Calculated properties

Task: estimate the r²SCAN result for rhombohedral Zn<sub>4</sub>SeS<sub>3</sub> (space group R3m) (calculated at 300 K).
Answer: phonon frequency below which 50% of the heat is carried 43 cm⁻¹ and phonon frequency below which 90% of the heat is carried 96 cm⁻¹

Q: What does r²SCAN+rVV10 give for Ba3Al2S6 (space group C2/c) (at 600 K)?
A: The phonon frequency below which 50% of the heat is carried is 32 cm⁻¹ and the phonon frequency below which 90% of the heat is carried is 110 cm⁻¹.

Task: estimate the r²SCAN result for montebrasite (LiAl(PO<sub>4</sub>)(OH)) (calculated at 300 K).
Answer: phonon frequency below which 50% of the heat is carried 101 cm⁻¹ and phonon frequency below which 90% of the heat is carried 235 cm⁻¹